Computed values

Compound & Symmetry & Functional & Result \\
\hline
PrRe$_4$Si$_2$ & Cmmm & GGA-PBEsol & ρ 13.28 g/cc; decomposition energy ΔE$_d$ (compound minus competing phases) 12 meV atom⁻¹; density of states at the Fermi level 0.71 per eV per atom \\
Y4In4O11 & P1 & r²SCAN & ρ 6.42 g/cc; decomposition energy ΔE$_d$ (compound minus competing phases) 138 meV atom⁻¹; atomisation energy per atom 5.73 eV/atom \\
Lu$_3$Au$_3$Sb$_4$ & R3m & r²SCAN & ρ 10.39 g/cc; decomposition energy ΔE$_d$ (compound minus competing phases) 29 meV atom⁻¹; atomisation energy per atom 4.11 eV/atom; density of states at the Fermi level 0.10 per eV per atom \\
ZrNi$_2$Sb & P6$_3$/mmc & r²SCAN & ρ 8.679 g/cc; average nearest-neighbor distance ⟨d$_{NN}$⟩ 2.597 angstrom; unit-cell parameter a 4.196 angstrom; unit-cell edge length c 8.292 angstrom; mean distance between the antimony site and the 6 closest atoms 2.550 angstrom \\
Ba$_2$Sc$_5$Al$_3$O$_2$ & I4/mmm & GGA-PBEsol & ρ 3.88 g/cc; decomposition energy ΔE$_d$ (compound minus competing phases) 67 meV atom⁻¹; density of states at the Fermi level 0.29 per eV per atom \\
Co2In2Si3 & R-3m & r²SCAN & ρ 6.32 g/cc; atomisation energy per atom 4.30 eV/atom; density of states at the Fermi level 0.31 per eV per atom \\
Cu$_2$Ta$_4$O$_{11}$ & P1 & r2SCAN+U & ρ 8.17 g/cc \\
ZnCo$_2$HfO$_6$ & P2$_1$ & r2SCAN+U & ρ 7.50 g/cc; decomposition energy ΔE$_d$ (compound minus competing phases) 100 meV atom⁻¹ \\
WNb$_2$Mo$_4$ & R3m & r²SCAN & ρ 10.66 g/cc; average nearest-neighbor distance ⟨d$_{NN}$⟩ 2.696 angstrom; unit-cell parameter a 3.046 angstrom; unit-cell edge length c 43.81 angstrom; mean distance between the tungsten site and the 12 closest atoms 2.891 angstrom \\
a-Si–Mg–O–N (34.8 at.% Si, 3.4 at.% Mg, 39.6 at.% O and 22.3 at.% N) & - & a learned potential & mass density 2.617 g/cc; atom density 78.641 atoms/nm³; mean cation coordination number 4.049 \\
CaGa$_5$ & P6/mmm & LDA & ρ 5.65 g/cc; density of states at the Fermi level 0.37 per eV per atom \\
Ti4CN3 & Pm-3m & r²SCAN & ρ 5.30 g/cc; decomposition energy ΔE$_d$ (compound minus competing phases) 5 meV atom⁻¹; atomisation energy per atom 6.82 eV/atom; density of states at the Fermi level 0.36 per eV per atom \\